Computed values

Compound & Space group & Functional & Result \\
\hline
PuTc2Ge2C & P4/mmm & DFT (r2SCAN) & interband ε2 (3 eV) 15; interband ε2 (5 eV) 13 \\
Mg4In3Bi4 & Immm & r2SCAN+rVV10 & mean Bader charge (Mg) 1.49 e; mean Bader charge (In) -0.03 e; mean Bader charge (Bi) -1.47 e \\